Within r²SCAN, Li4Zn(PO4)2 (space group P21/c) is found to have a spontaneous electric polarisation (Ps) of 0.0 μC/cm2.

Within r²SCAN, monoclinic Ag3F7Ge (space group Cm, no. 8) is found to have a spontaneous electric polarisation (Ps) of 8.8 μC/cm2, a ferroelectric switching barrier (upper bound) of 21.8 meV per atom, an upper bound on the polar well depth of 21.8 meV per atom, an upper bound on the theoretical polarization switching field of 95.6 MV/cm and a total-energy difference E(nonpolar reference) − E(polar) of 21.8 meV per atom.

orthorhombic GaLaOSe2 (space group Pca21, no. 29) was studied in r²SCAN, where its spontaneous electric polarisation (Ps) equals 26.5 μC/cm2, its ferroelectric switching barrier (upper bound) equals 46.3 meV per atom, its upper bound on the polar well depth equals 46.3 meV per atom, its upper bound on the theoretical polarization switching field equals 20.7 MV/cm and its total-energy difference E(nonpolar reference) − E(polar) equals 46.3 meV per atom.

tetragonal GeS5Sr4 (space group I4, no. 79) was studied in r²SCAN+rVV10, where its spontaneous electric polarisation (Ps) equals 14.6 μC/cm2, its ferroelectric switching barrier (upper bound) equals 25.9 meV per atom, its upper bound on the polar well depth equals 25.9 meV per atom, its upper bound on the theoretical polarization switching field equals 18.6 MV/cm and its total-energy difference E(nonpolar reference) − E(polar) equals 25.9 meV per atom.

Within r²SCAN, MgZnS2 (space group P3m1) is found to have a spontaneous electric polarisation (Ps) of 59.8 μC/cm2, a ferroelectric switching barrier (upper bound) of 117 meV per atom, an upper bound on the polar well depth of 117 meV per atom, an upper bound on the theoretical polarization switching field of 31.4 MV/cm and a total-energy difference E(nonpolar reference) − E(polar) of 117 meV per atom.

LaTaO4 (space group Cmc21) was studied in r²SCAN, where its spontaneous electric polarisation (Ps) equals 36.0 μC/cm2, its ferroelectric switching barrier (upper bound) equals 31.1 meV per atom, its upper bound on the polar well depth equals 31.1 meV per atom, its upper bound on the theoretical polarization switching field equals 15.3 MV/cm and its total-energy difference E(nonpolar reference) − E(polar) equals 31.1 meV per atom.

Within r²SCAN+rVV10, RbSbS2 (space group P-1) is found to have a spontaneous electric polarisation (Ps) of 0.0 μC/cm2.